Simulation summary

Ca2 Cd1 Cl8 Sn1 (P2/m, monoclinic) by r2SCAN+rVV10 => electrons per atom (filled shells, Cd 4d) 10, band centre from the valence band top (filled shells, Cd 4d) -7.73 eV, electrons per atom (filled shells, Sn 5s) 2.0, band centre from the valence band top (filled shells, Sn 5s) -4.41 eV, electrons per atom (filled shells, Sn 5p) 1.3, electrons per atom (filled shells, Cl 3p) 5.7
TlIn2Br3 (P21/m) by r2SCAN+rVV10 => electrons per atom (filled shells, Tl 6s) 1.9, band centre from the valence band top (filled shells, Tl 6s) -4.43 eV, electrons per atom (filled shells, Tl 6p) 0.9, electrons per atom (filled shells, In 5s) 1.7, band centre from the valence band top (filled shells, In 5s) -2.77 eV, electrons per atom (filled shells, In 5p) 1.0
Cs2Cu3CrF12 (R-3m) by r2SCAN+U => electrons per atom (filled shells, Cs 5p) 6.0, band centre from the valence band top (filled shells, Cs 5p) -5.66 eV, electrons per atom (filled shells, Cu 3d) 9.1, band centre from the valence band top (filled shells, Cu 3d) -2.59 eV, electrons per atom (filled shells, Cr 3d) 3.7, band centre from the valence band top (filled shells, Cr 3d) -3.25 eV
Ti5Sn2 (C2/m) by r2SCAN => electrons per atom (filled shells, Ti 3d) 2.9, band centre from the Fermi level (filled shells, Ti 3d) -1.33 eV, electrons per atom (filled shells, Sn 5s) 1.4, band centre from the Fermi level (filled shells, Sn 5s) -8.22 eV, electrons per atom (filled shells, Sn 5p) 3.2, band centre from the Fermi level (filled shells, Sn 5p) -3.14 eV
Ga2 La1 Pt1 Ru1 (P4/nmm, tetragonal) by r2SCAN => electrons per atom (filled shells, La 5d) 2.0, band centre from the Fermi level (filled shells, La 5d) -2.60 eV, electrons per atom (filled shells, La 4f) 0.2, band centre from the Fermi level (filled shells, La 4f) -1.56 eV, electrons per atom (filled shells, Ru 4d) 7.5, band centre from the Fermi level (filled shells, Ru 4d) -1.69 eV
Y2InSi2 (Pbam) by r2SCAN => electrons per atom (filled shells, Y 4d) 2.2, band centre from the Fermi level (filled shells, Y 4d) -2.54 eV, electrons per atom (filled shells, In 5s) 1.2, band centre from the Fermi level (filled shells, In 5s) -5.80 eV, electrons per atom (filled shells, In 5p) 2.1, band centre from the Fermi level (filled shells, In 5p) -3.04 eV
Sr3ZnAl (Cmcm) by r2SCAN+rVV10 => electrons per atom (filled shells, Zn 3d) 10, band centre from the Fermi level (filled shells, Zn 3d) -7.20 eV, electrons per atom (filled shells, Al 3p) 3.4, band centre from the Fermi level (filled shells, Al 3p) -0.93 eV
Ca1 Co1 Ge2 (Cmcm, orthorhombic) by r2SCAN => electrons per atom (filled shells, Co 3d) 8.1, band centre from the Fermi level (filled shells, Co 3d) -1.59 eV, electrons per atom (filled shells, Ge 4s) 1.5, band centre from the Fermi level (filled shells, Ge 4s) -8.73 eV, electrons per atom (filled shells, Ge 4p) 3.1, band centre from the Fermi level (filled shells, Ge 4p) -3.32 eV
cubic potassium hexahydridosilicate (Fm-3m, cubic) by r2SCAN => electrons per atom (filled shells, K 3p) 6.0, band centre from the valence band top (filled shells, K 3p) -13.17 eV, electrons per atom (filled shells, Si 3p) 2.8, band centre from the valence band top (filled shells, Si 3p) -3.83 eV, electrons per atom (filled shells, H 1s) 1.3, band centre from the valence band top (filled shells, H 1s) -2.39 eV
N1 Sc2 (P63mc, hexagonal) by r2SCAN => electrons per atom (filled shells, Sc 3d) 1.7, band centre from the Fermi level (filled shells, Sc 3d) -2.20 eV, electrons per atom (filled shells, N 2p) 4.2, band centre from the Fermi level (filled shells, N 2p) -4.35 eV
Au3InAl (P21/m) by r2SCAN => electrons per atom (filled shells, Au 5d) 9.6, band centre from the Fermi level (filled shells, Au 5d) -5.19 eV, electrons per atom (filled shells, In 5s) 1.3, band centre from the Fermi level (filled shells, In 5s) -5.48 eV, electrons per atom (filled shells, In 5p) 2.1, band centre from the Fermi level (filled shells, In 5p) -4.00 eV
Hf4NiGa (I422) by r2SCAN => electrons per atom (filled shells, Hf 5d) 3.0, band centre from the Fermi level (filled shells, Hf 5d) -1.59 eV, electrons per atom (filled shells, Ni 3d) 8.8, band centre from the Fermi level (filled shells, Ni 3d) -2.30 eV, electrons per atom (filled shells, Ga 4s) 1.1, band centre from the Fermi level (filled shells, Ga 4s) -7.11 eV
La5Mo2O12 (P1) by r2SCAN+U => electrons per atom (filled shells, O 2p) 4.8, band centre from the valence band top (filled shells, O 2p) -3.17 eV
B2 Nb1 W1 (Amm2, orthorhombic) by r2SCAN => electrons per atom (filled shells, Nb 4d) 4.2, band centre from the Fermi level (filled shells, Nb 4d) -3.81 eV, electrons per atom (filled shells, W 5d) 4.9, band centre from the Fermi level (filled shells, W 5d) -3.84 eV, electrons per atom (filled shells, B 2p) 2.5, band centre from the Fermi level (filled shells, B 2p) -5.35 eV
B2 Os2 Pr1 (Fddd, orthorhombic) by r2SCAN => electrons per atom (filled shells, Pr 5d) 2.0, band centre from the Fermi level (filled shells, Pr 5d) -2.71 eV, electrons per atom (filled shells, Os 5d) 6.9, band centre from the Fermi level (filled shells, Os 5d) -2.83 eV, electrons per atom (filled shells, B 2p) 2.5, band centre from the Fermi level (filled shells, B 2p) -3.57 eV
Au1 Cu1 Ti1 Zn1 (F-43m, cubic) by r2SCAN => electrons per atom (filled shells, Zn 3d) 10, band centre from the Fermi level (filled shells, Zn 3d) -7.51 eV
Ag7 Au2 (P-62m, hexagonal) by r2SCAN => electrons per atom (filled shells, Ag 4d) 9.9, band centre from the Fermi level (filled shells, Ag 4d) -4.66 eV, electrons per atom (filled shells, Au 5d) 9.8, band centre from the Fermi level (filled shells, Au 5d) -4.33 eV
Sc8As4S3 (C2/m) by r2SCAN => electrons per atom (filled shells, S 3p) 4.8, band centre from the Fermi level (filled shells, S 3p) -5.26 eV
BaMg3Pt2 (C2/m) by r2SCAN => electrons per atom (filled shells, Ba 5p) 6.0, band centre from the Fermi level (filled shells, Ba 5p) -13.79 eV, electrons per atom (filled shells, Pt 5d) 9.5, band centre from the Fermi level (filled shells, Pt 5d) -3.13 eV
La1 Ni2 Zn2 (I4/mmm, tetragonal) by r2SCAN => electrons per atom (filled shells, La 5d) 2.6, band centre from the Fermi level (filled shells, La 5d) -2.50 eV, electrons per atom (filled shells, La 4f) 0.2, band centre from the Fermi level (filled shells, La 4f) -1.70 eV, electrons per atom (filled shells, Ni 3d) 9.0, band centre from the Fermi level (filled shells, Ni 3d) -1.78 eV
Ag1 Ga4 Zn2 (P1, triclinic) by r2SCAN => electrons per atom (filled shells, Ga 4p) 2.3, band centre from the Fermi level (filled shells, Ga 4p) -3.84 eV
Ga7 Zr3 (C2/m, monoclinic) by r2SCAN => electrons per atom (filled shells, Zr 4d) 3.3, band centre from the Fermi level (filled shells, Zr 4d) -2.37 eV, electrons per atom (filled shells, Ga 4s) 1.1, band centre from the Fermi level (filled shells, Ga 4s) -6.58 eV, electrons per atom (filled shells, Ga 4p) 2.0, band centre from the Fermi level (filled shells, Ga 4p) -3.63 eV
Ag3 F12 Sr1 (R-3c, rhombohedral) by r2SCAN => electrons per atom (filled shells, Ag 4d) 8.8, band centre from the Fermi level (filled shells, Ag 4d) -3.14 eV, electrons per atom (filled shells, F 2p) 5.5, band centre from the Fermi level (filled shells, F 2p) -1.98 eV
Hf1 In4 Mg3 (I4/mmm, tetragonal) by r2SCAN => electrons per atom (filled shells, Hf 5d) 3.3, band centre from the Fermi level (filled shells, Hf 5d) -2.05 eV, electrons per atom (filled shells, In 5s) 1.3, band centre from the Fermi level (filled shells, In 5s) -5.89 eV, electrons per atom (filled shells, In 5p) 2.7, band centre from the Fermi level (filled shells, In 5p) -3.19 eV